1. chalcopyrite LiGaTe$_{2}$ (I$\bar{4}$2d, No. 122): r2SCANh, of the electrons alone, at long wavelengths optical anisotropy Δn 0.099, index of refraction 2.515
2. rhombohedral CaScTaNbO$_{3}$N$_{3}$ (R3, No. 146): HSE06, of the electrons alone, at long wavelengths optical anisotropy Δn 0.279, index of refraction 2.538